DFT results

compound & space group & system & method & stress along the uniaxial loading direction (positive for tension) [GPa] \\
\hline
Li3Au & Fm-3m & +1.5% uniaxial strain along [001] & GGA-PBEsol & 0.095 \\